According to r2SCAN, CeCo4B4-type DyRh4B4 has a per-axis rms displacement of Dy atoms from equilibrium at 298 K of 0.075 Å, a per-axis rms displacement of Rh atoms from equilibrium at 298 K of 0.067 Å and a per-axis rms displacement of B atoms from equilibrium at 298 K of 0.083 Å.
At the HSE06 + spin-orbit coupling level, electrons in CuLa$_3$S$_7$Si (P6$_3$) shows a S (600 K, doping 1e+18 cm⁻³) of -603 uV/K, a S (600 K, doping 1e+19 cm⁻³) of -405 uV/K, a S (600 K, doping 1e+20 cm⁻³) of -209 uV/K and a S (600 K, doping 1e+21 cm⁻³) of -37 uV/K.
According to r2SCAN, Cl$_2$O$_6$Se$_2$Sr$_3$ (C2) has a formation energy relative to the convex hull of 0.0 meV/atom, an atomization energy per atom of 4.58 eV/atom and a ρ of 4.00 g/cc.
At the r²SCAN+rVV10 level, LaTe2 (P4/nmm) shows a G-modulus of 28.0 GPa, a Young's modulus E of 72.4 GPa, a Poisson's ratio ν of 0.29, a ρ of 6.86 g/cc, a bulk modulus −V(∂P/∂V) of 58.5 GPa and a universal elastic anisotropy index of 0.24. In the lab, LaTe2 (P4/nmm) shows a density of 6.82 g/cm³ (Fe2As structure).
At the PBEsol level, AlCdGaSc (Pmmm) shows a bulk modulus K of 84 GPa.
At the r2SCAN level, Au$_8$Ti$_2$Zn (C2/m) shows a free-carrier plasma frequency of 3.38 eV, an rms Fermi velocity ⟨v_F²⟩^(1/2) of 4.17 ×10⁵ m/s, a figure of merit ρ$_{0λ}$ of 19.2 ×10⁻¹⁶ Ω m², a lowest plasma frequency ω$_p$ of 2.87 eV, a highest plasma frequency ω$_p$ in any direction of 4.01 eV and a ρλ product along the best axis of 14.2 ×10⁻¹⁶ Ω m².
According to r2SCAN, Ag$_3$Mo$_2$O$_8$ (Cmce) has a density of states at the Fermi level of 0.19 per eV per atom.
At the r²SCAN+rVV10 level, MnTe$_3$Zn$_2$ (Cc) shows a b-axis hole mass m$_h$,b of 0.84 mₑ, an effective hole mass along a direction 8° from the a axis of 0.85 mₑ and a hole mass 8° off the ab-plane normal of 1.4 mₑ.
At the r2SCAN level, Cr$_2$O$_8$PaRb (C2/m) shows a Weiss constant θ of 13 K.
At the r2SCAN level, Ac3PN5 (I4/mcm) shows a net spin moment of 0.1 Bohr magnetons per atom.
At the PBEsol level, CN$_4$Ta$_3$Ti$_2$ (P3m1) shows a lowest zone-center optical phonon frequency (negative if imaginary) of 64.51 cm-1.
At the PBEsol level, AcNa$_2$S$_4$Y (P2/m) (6 GPa) (remark: without LO-TO splitting) shows a maximum zone-center phonon frequency (no LO-TO splitting) of 297 cm-1.
According to r2SCAN, Ge$_3$Ir$_2$Ni$_2$Si (Pm) ((010) plane strained biaxially by -1.5%) has a longest Si–X distance (X = first-shell neighbor) of 2.460 Å and a relative change in the (010) interplanar spacing of 1.791 %.
According to r2SCAN, ZrTa2AlC2 (P63/mmc) has a G-modulus of 149 GPa, a Young's modulus E of 360 GPa, a Poisson's ratio ν of 0.21, a ρ of 10 g/cc, a bulk modulus −V(∂P/∂V) of 209 GPa and a universal elastic anisotropy index of 0.07.
At the vdW-DF2 level, kesterite-type copper zinc tin selenide (+4.5% [110]/[001] shear strain) shows an elastic strain energy of 4.572 meV/atom and a shearing stress of 1.219 GPa.
At the r²SCAN+U level, FeInLa$_2$O$_6$ (P2$_1$/c) shows a bulk modulus K of 167 GPa.
At the r²SCAN+rVV10 level, C15H12AgN3O3S (P-1) shows a volume per atom of 10 Å³/atom.
According to r²SCAN+U+rVV10, Rb2MnCl6 (Fm-3m) (at 300 K) has a median heat-carrier MFP of 13 nm, a median heat-carrier speed of 1.7 km s⁻¹ and a median phonon lifetime (heat-carrying modes) of 6.7 ps.
At the r2SCAN level, a neutral Cr vacancy in Cr3B4 (Immm) (site 2a at 0 0 0, Cr-rich) shows an E$_f$ of 2.1 eV.
At the r²SCAN+rVV10 level, Rb$_2$WSe$_4$ (rubidium tetraselenotungstate) (Pnma) shows a volume per atom of 33 Å³/atom.
According to HSE06, AsS$_6$Sb$_3$ (Pmc2$_1$) has a calculated direct band gap of 1.48 eV, a calculated band gap in the presence of spin-orbit coupling of 1.43 eV and a calculated minimum direct band gap with spin-orbit coupling of 1.46 eV.
According to PBEsol, AgBi$_3$O$_6$ (P2/m) (remark: doubtful: two programs disagree under PBEsol) has an electron effective mass of 4.14 mₑ.
According to r²SCAN+rVV10 with HSE06 band edges, an Al monovacancy (V$_{Al}$) in AlCuHg$_2$Se$_4$ (I$\bar{4}$) (remark: further charges may be stable) has an acceptor ionization energy (0/−) of 0.15 eV, a (0/−) level's depth below the conduction band minimum of 0.72 eV, a (−/3−) level relative to the valence band maximum of 0.57 eV and a (−/3−) level's depth below the conduction band minimum of 0.30 eV.
According to r2SCAN, MgWO$_4$ (magnesium wolframate) (I4$_1$/amd) has a cohesive energy with SOC of 5.96 eV/atom.